First-principles data

Within r2SCAN, Li<sub>2</sub>CdSiTe<sub>3</sub>Se (space group Cm) (remark: doubtful) is found to have a conduction-band effective mass of 0.26 m_e.
TbCrTeO<sub>6</sub> (space group P-31c) (at 600 K) was studied in r2SCAN+U, where its cutoff frequency for 50% of the phonon heat transport equals 73 1/cm and its cutoff frequency for 90% of the phonon heat transport equals 267 1/cm.
Within r2SCAN, a (0001) slab of Ta<sub>3</sub>Ga<sub>2</sub>C<sub>2</sub> (space group R-3m) is found to have a surface energy γ of 1.32 J/m².
Within r2SCAN, Ta6V3Fe3C2 (space group Imm2) is found to have a DOS at the Fermi level (SOC included) of 0.57 per eV per atom and an E<sub>coh</sub> with spin-orbit coupling of 6.61 eV/atom.
C11H17NO9Zn (space group P1) was studied in HSE06, where its calculated energy gap equals 4.38 eV.
PtPd (space group Pmmn) was studied in rev-vdW-DF2, where its calculated energy gap equals 0.00 eV.
LaNi<sub>2</sub>O<sub>4</sub> (space group C2/c) was studied in r2SCAN+U, where its compression modulus equals 151 GPa.
Within r2SCAN+U+rVV10, RbSrVBr<sub>6</sub> (space group P-31c) is found to have an energy separation between the spin-up and spin-down valence band maxima of 0.43 eV and an opposite-spin CBM relative to the overall CBM of 1.26 eV.
Within r2SCAN, BaTb<sub>2</sub>ZnO<sub>5</sub> (space group Pnma) is found to have an ε<sub>inf</sub> of 4.25, an ionic dielectric constant of 15.2, a refractive index of 2.06, a birefringence Δn of 0.023, a below-bandgap Fresnel reflectance of 0.120 and an electronic polarizability of 15.6 Å³ per formula unit.
La<sub>3</sub>Pd<sub>2</sub>Sn<sub>7</sub> (space group Cmmm) was studied in r2SCAN, where its calculated band gap in the presence of spin-orbit coupling equals 0.00 eV.
Within LDA, Ni<sub>2</sub>Mo (space group P6<sub>3</sub>/mmc) (remark: doubtful: it includes the strain energy of another functional's geometry) is found to have an E<sub>f</sub> of -0.03 eV/atom.
Within r2SCAN+rVV10, BiSc<sub>2</sub>F<sub>3</sub> (space group Amm2) is found to have a crystallographic density D<sub>x</sub> of 5.09 g/cm^3, an energy above the lowest-energy combination of other phases of 105 meV/atom, an E<sub>coh</sub> per atom of 5.31 eV/atom and a DOS at the Fermi level of 0.02 per eV per atom.
SrTi<sub>2</sub>Ir<sub>2</sub> (space group I4/mmm) was studied in r2SCAN, where its Sr 4d partial density of states at the Fermi level per eV per Sr atom equals 0.52, its Ti 3d partial density of states at the Fermi level per eV per Ti atom equals 1.38 and its Ir 5d partial density of states at the Fermi level per eV per Ir atom equals 0.20.
Within PBEsol, neutral interstitial Pd (Pd<sub>i</sub>) in Pd<sub>8</sub>AuSn<sub>6</sub> (space group R-3) (30-atom cell) is found to have an electronic density of states near the Fermi level (within about 0.4 eV) of 0.385 states/eV per atom.
CoRuIr2O8 (space group Cmmm) was studied in r2SCAN+U, where its unscreened plasma frequency equals 0.70 eV, its rms electron group velocity at E<sub>F</sub> equals 1.42 ×10⁵ m/s, its ρ·λ equals 160 ×10⁻¹⁶ Ω m², its lowest Drude plasma frequency equals 0.45 eV, its max. plasma freq. equals 0.96 eV and its ρ × λ (best axis) equals 98.9 ×10⁻¹⁶ Ω m².
C<sub>30</sub>H<sub>40</sub>FeN<sub>2</sub>S<sub>6</sub> (space group P-1) was studied in r2SCAN+rVV10, where its energy above the convex hull equals 134 meV/atom, its E<sub>coh</sub> per atom equals 4.60 eV/atom and its crystallographic density D<sub>x</sub> equals 1.45 g/cm^3.